Simulation summary

[r2SCAN] LiCuAu2 (P4/mmm): Fermi-level DOS projected onto Cu 3d orbitals (per eV per Cu atom) = 0.098, Fermi-level DOS projected onto Au 5d orbitals (per eV per Au atom) = 0.075